Calculated properties

r2SCAN with HSE06 band edges gives V_{Zn} in BaZnP₂O₇ (space group P1̄) (optimal growth conditions for forming the defect) a formation energy in the +1 charge state with the Fermi level at the valence band maximum of 3.07 eV, a formation energy in the 0 charge state with the Fermi level at the valence band maximum of 3.99 eV, a formation energy in the -1 charge state with the Fermi level at the valence band maximum of 4.36 eV and a formation energy in the -2 charge state with the Fermi level at the valence band maximum of 6.98 eV.